At the DD-RSH-CAM level, hydrogen in an interstitial position in DyNa3Cl6 (P21/c) (remark: 4f levels left out) shows a (+/−) thermodynamic transition level above the valence band edge of 5.21 eV and a (+/−) thermodynamic transition level below the conduction band edge of 3.67 eV.